Computed values

* rubidium indium selenide (RbInSe) in Cmcm: HSE06 cell volume (12 atoms) 408.5 Å³
* intermetallic Cu₂Ag₃ in C2/m: r2SCAN cell volume V 150.4 Å³, number of formula units Z 2, volume per atom 15.04 Å³
* Al₄Ge₉SiO₂₆ in P1̄: r2SCAN+rVV10 unit cell volume (40 atoms) 356.8 Å³
* tantalum niobium nitride (Ta₃Nb₅N₈) in Pm: PET-OMAD-S (machine-learned potential) volume of the unit cell 167.1 Å³, number of formula units Z 1
* strontium zinc silicide (Sr₃Zn₄Si₂) in C2/m: r2SCAN volume of the unit cell (18 atoms) 436.5 Å³, volume per atom 24.25 Å³
* Mg2Zn17 in R-3m: r2SCAN unit cell volume (hexagonal axes) 868.1 Å³, number of formula units Z 3
* sodium nickel ruthenium oxide (NaNi₂RuO₆) in R3: r2SCAN+U volume of the conventional unit cell (hexagonal axes) 308.1 Å³, number of formula units Z 3, volume per atom 10.27 Å³
* Sc6BCSn2 in Fm-3m: r2SCAN volume of the conventional unit cell 773.6 Å³, number of atoms in the cell 40